Calculated properties

glassy In17Sb12Te63Se8; r2SCAN+rVV10 (remark: a learned potential made the glass); harmonic heat capacity (500 K) 0.205 J/(g K); harmonic heat capacity (600 K) 0.205 J/(g K)
amorphous Co89P11; r²SCAN (remark: a learned potential made the glass; some cells are partly ordered); harmonic heat capacity (100 K) 0.238 J/(g K); harmonic heat capacity (150 K) 0.323 J/(g K); harmonic heat capacity (200 K) 0.368 J/(g K); harmonic heat capacity (250 K) 0.393 J/(g K); harmonic heat capacity (300 K) 0.408 J/(g K); harmonic heat capacity (400 K) 0.424 J/(g K)